DFT results

Sn2Ni5Ru [I4/mmm]; MS0 (remark: another spin order may be lower); net magnetic moment: 2.41 μB per formula unit